Calculated properties

Au6InSb [No. 123], antimony-121 Mössbauer spectra / r2SCAN meta-GGA / δIS (Sb, rel. to InSb): -3.44 mm/s / Mössbauer quadrupole coupling of antimony: -1.84 mm/s / antimony electric field gradient (Vzz): 4.20 ×10²¹ V/m² / Sb-site field-gradient asymmetry parameter: 0.00
AlSnIrO6 [P-31c] / r2SCAN meta-GGA / mean Bader atomic volume of aluminum: 3.1 Å3 / mean Bader atomic volume of tin: 10.2 Å3 / mean Bader atomic volume of iridium: 11.2 Å3 / mean Bader atomic volume of oxygen: 11.6 Å3